First-principles data

At the r2SCAN meta-GGA level, Pd2Au3Sn2 (space group C2/m) shows an energy above the ground-state hull of 64 meV atom⁻¹, an atomization energy per atom of 3.79 eV per atom, a total DOS at the Fermi energy of 0.26 per eV per atom, a band-structure Sommerfeld coefficient γ_band of 4.27 mJ/(mol K²), a density ρ of 13.5 g/cm3 and an energy of formation including the spin-orbit interaction of -0.217 eV per atom.
At the r2SCAN meta-GGA level, TbMn₂Si₂ (space group No. 139) shows an isochoric molar heat capacity at 50 K of 23.5 J/(mol K), an isochoric molar heat capacity at 100 K of 62.0 J/(mol K), an isochoric molar heat capacity at 200 K of 99.5 J/(mol K), an isochoric molar heat capacity at 298 K of 112.0 J/(mol K), an isochoric molar heat capacity at 600 K of 121.5 J/(mol K) and an isochoric molar heat capacity at 1000 K of 123.5 J/(mol K).
According to PBEsol+DMFT, Co₂HfSi₂ (space group No. 139) (sheared by +3.6% between the [100] and [001] axes) has an electronic specific-heat coefficient γ of 7.600 mJ/(mol K²).
According to r2SCAN+rVV10, La₅MgTe₈ (space group No. 82) has an energy above the ground-state hull of 47 meV atom⁻¹, an atomization energy per atom of 4.78 eV per atom, a total DOS at the Fermi energy of 0.49 per eV per atom, a band-structure Sommerfeld coefficient γ_band of 16.1 mJ/(mol K²), a density ρ of 6.47 g/cm3 and an energy of formation including the spin-orbit interaction of -1.703 eV per atom.